Rb2SrTa2O7 (I4/mmm)
functional: r2SCAN
density of states effective mass for electrons: 1.1 m_0
NC (300 K): 3e+19 cm⁻³
energy distance from the lowest conduction band to the next: 0.10 eV
mh: 3.7 m_0
hole density-of-states effective mass: 8.5 m_0
effective density of states for holes at T = 300 K: 6.2e+20 cm⁻³

Cs3NaTc2O8 (C2/m)
functional: r2SCAN
density of states effective mass for electrons: 13 m_0
NC (300 K): 1.2e+21 cm⁻³
E(next same-spin CB) − E(lowest CB): 0.37 eV
mh: 16 m_0
hole density-of-states effective mass: 13 m_0
effective density of states for holes at T = 300 K: 1.2e+21 cm⁻³

Cs2NaSbF6 (R-3m)
functional: r2SCAN
density of states effective mass for electrons: 6.7 m_0
NC (300 K): 4.4e+20 cm⁻³
energy distance from the lowest conduction band to the next: 0.00 eV
mh: 13 m_0
hole density-of-states effective mass: 23 m_0
effective density of states for holes at T = 300 K: 2.8e+21 cm⁻³

Rb3MoO3F3 (R3)
functional: r2SCAN
density of states effective mass for electrons: 3.8 m_0
NC (300 K): 1.8e+20 cm⁻³
energy distance from the lowest conduction band to the next: 0.23 eV
hole density-of-states effective mass: 36 m_0
effective density of states for holes at T = 300 K: 5.5e+21 cm⁻³
energy separation ΔE to the next valence band: 0.14 eV

magnesium bichromate (P21)
functional: r2SCAN
density of states effective mass for electrons: 10 m_0
NC (300 K): 8.3e+20 cm⁻³
energy distance from the lowest conduction band to the next: 0.00 eV
mh: 9.6 m_0
hole density-of-states effective mass: 8.1 m_0
effective density of states for holes at T = 300 K: 5.8e+20 cm⁻³

Li2AgNbS4 (Pmn21)
functional: r2SCAN
density of states effective mass for electrons: 5.8 m_0
NC (300 K): 3.5e+20 cm⁻³
energy distance from the lowest conduction band to the next: 0.00 eV
mh: 3.4 m_0
hole density-of-states effective mass: 3.1 m_0
effective density of states for holes at T = 300 K: 1.4e+20 cm⁻³

glaserite-type Rb3NaRu2O8
functional: r2SCAN
density of states effective mass for electrons: 7.4 m_0
NC (300 K): 5e+20 cm⁻³
E(next same-spin CB) − E(lowest CB): 0.01 eV
mh: 16 m_0
hole density-of-states effective mass: 12 m_0
effective density of states for holes at T = 300 K: 1.1e+21 cm⁻³

C6H6ClNO2 (P21/m)
functional: r2SCAN+rVV10
density of states effective mass for electrons: 2.3 m_0
NC (300 K): 9e+19 cm⁻³
energy distance from the lowest conduction band to the next: 0.52 eV
mh: 2.8 m_0
hole density-of-states effective mass: 8.1 m_0
effective density of states for holes at T = 300 K: 5.8e+20 cm⁻³